DFT results

Q: What does r2SCAN+U give for CuTiO$_3$ (copper(II) titanate) [P1]?
A: The volume of the conventional unit cell (Z = 4) is 203.2 Å³.

Task: estimate the SevenNet-0 (machine-learned potential) result for SrEuAg2Cu2Ge4 [C222].
Answer: volume of the conventional unit cell 403.7 Å³ and number of formula units Z 2

Q: What does r²SCAN give for Fe$_3$Rh [P4/mmm]?
A: The volume of the conventional unit cell (4 atoms) is 50.48 Å³ and the volume per atom is 12.62 Å³.

Task: estimate the r²SCAN result for Ba$_2$CuO$_3$ [Immm].
Answer: volume of the conventional unit cell (12 atoms) 204.2 Å³

Q: What does r²SCAN give for monoclinic Au₂Rb₅KBr₄ [#12]?
A: The volume of the conventional unit cell is 981.6 Å³ and the number of atoms in the cell is 24.

Q: What does r²SCAN give for Al$_6$CuGe$_2$ [P$\bar{6}$2m]?
A: The volume of the conventional unit cell (Z = 1) is 146.7 Å³ and the volume per atom is 16.30 Å³.

Q: What does vdW-DF-cx give for MoPt2-type Pt$_2$V?
A: The volume of the conventional unit cell is 85.68 Å³ and the number of atoms in the cell is 6.

Task: estimate the MACE-MPA-0 (machine-learned potential) result for Co$_4$Fe$_5$Mn [P4/mmm].
Answer: volume of the conventional unit cell 116.0 Å³ and number of formula units Z 1

Task: estimate the PET-OMat-S (machine-learned potential) result for VNi2Ga [P4/mmm].
Answer: volume of the conventional unit cell 48.41 Å³ and number of atoms in the cell 4

Task: estimate the GGA-PBEsol result for Gd$_3$MoO$_6$ [R$\bar{3}$] (remark: doubtful).
Answer: volume of the conventional unit cell (hexagonal axes, Z = 6) 852.4 Å³ and volume per atom 14.21 Å³

Q: What does GGA-PBEsol give for CdCl$_2$H$_2$MgO$_2$ [P3m1]?
A: The volume of the conventional unit cell is 110.1 Å³ and the number of formula units Z is 1.

Task: estimate the GGA-PBE result for HfMoN$_2$Ru$_2$ [P4mm].
Answer: volume of the conventional unit cell 76.68 Å³, number of atoms in the cell 6 and volume per atom 12.78 Å³

Q: What does MACE-MPA-0 (machine-learned potential) give for CoFe$_{13}$Ir$_2$ [P4/mmm]?
A: The volume of the conventional unit cell is 197.1 Å³ and the number of atoms in the cell is 16.

Q: What does r2SCANh give for BaInGaO4 [I-4]?
A: The volume of the conventional unit cell (Z = 2) is 241.6 Å³.

Task: estimate the r²SCAN result for YNi$_2$B$_2$C (yttrium nickel borocarbide) [I4/mmm].
Answer: volume of the conventional unit cell 128.9 Å³, number of formula units Z 2 and volume per atom 10.74 Å³

Task: estimate the GGA-PBEsol result for C$_3$Si$_{12}$Sn [P3m1].
Answer: volume of the conventional unit cell 267.5 Å³, number of formula units Z 1 and volume per atom 16.72 Å³

Q: What does r²SCAN give for Al$_4$AsIn$_2$PSb$_4$ [Cm]?
A: The volume of the conventional unit cell is 685.8 Å³ and the number of atoms in the cell is 24.

Q: What does r2SCAN+rVV10 give for CuGe2P3 [Cc]?
A: The volume of the conventional unit cell (Z = 4) is 454.6 Å³.

Q: What does r²SCAN give for CaCu2In [P4/mmm]?
A: The volume of the conventional unit cell is 76.16 Å³ and the number of formula units Z is 1.

Task: estimate the r²SCAN result for LaAlO3 [Cmcm].
Answer: volume of the conventional unit cell (Z = 4) 272.6 Å³

Task: estimate the DFT-LDA result for CrP$_2$ (chromium diphosphide) [P$\bar{6}$m2].
Answer: volume of the conventional unit cell 41.16 Å³ and number of formula units Z 1

Q: What does r2SCAN+U give for Ni$_3$O$_8$Zn$_2$ [R$\bar{3}$m]?
A: The volume of the conventional unit cell (hexagonal axes) is 385.3 Å³ and the number of atoms in the cell is 39.

Task: estimate the DFT-LDA result for As$_4$BrKO$_6$ [P6/mmm].
Answer: volume of the conventional unit cell (12 atoms) 203.3 Å³ and volume per atom 16.94 Å³

Task: estimate the HSE result for Sr3AsSb [Pmmn].
Answer: volume of the conventional unit cell (10 atoms) 356.7 Å³ and volume per atom 35.67 Å³